Simulation summary

Compound  Space group  Case  Method  Electronic specific heat coefficient C_el/T [mJ/(mol K²)]
VMo  Pm-3m, #221  -  PBEsol+DMFT  3.448
Co2Ag2Cu  -  (001) film, ≈11-Å-thick layer with the outermost Ag substituted by Ru, indices in the ordered crystal's lattice basis  PBEsol+DMFT  59.10